Computed values

[DFT-r2SCAN] ZnAlON [Pmc21]: thermal-expansion term (dE_g/dT)_TE at room temperature = -0.05 meV/K, thermal-expansion term of the zero-point band-gap renormalisation = -33 meV, ΔE_g(300 K) from thermal expansion (incl. zero-point) = -38 meV